Task: estimate the PET-OMat-S (machine-learned potential) result for NbVN2 [P3m1, trigonal].
Answer: conventional cell volume 48.73 Å³, number of atoms in the cell 4 and volume per atom 12.18 Å³

Task: estimate the DFT-LDA result for Hf4NiAl [I422].
Answer: conventional cell volume (12 atoms) 214.0 Å³

Q: What does r²SCAN+D3(BJ)-ATM give for Ba2SrWO6 [C2/m, monoclinic]?
A: The unit cell volume (Z = 2) is 314.5 Å³.

Q: What does DFT-LDA give for Cd12Ge17B8O58 [P-4]?
A: The unit cell volume is 1019 Å³ and the number of atoms in the cell is 95.